Sc3AgRb2F12 in No. 166 by HSE06 → calculated energy band gap 5.53 eV
cubic Cs2SnCl6(111) covered by cubic SrF2(111) by r2SCAN+rVV10 with HSE06 band edges → band offset VBM(SrF2) − VBM(Cs2SnCl6) -0.995 eV, band offset CBM(SrF2) − CBM(Cs2SnCl6) 4.16 eV